Computed values

Compound	Symmetry	Functional	Elastic constant (C45) [GPa]	Elastic constant (C46) [GPa]	Elastic constant (C56) [GPa]
B2Ba2Fe2MgO18P4	P1, #1	r2SCAN+U	-3.4	-10.1	-4.4